First-principles data

Calculations on Ag4GePr (No. 160) with r²SCAN (remark: 4f moments left out) yield a total magnetic moment of 0.00 μB/formula unit.
With r2SCAN+rVV10, we obtain for Cu3Te3Y (No. 148) a net magnetic moment of 0.00 μB per formula unit.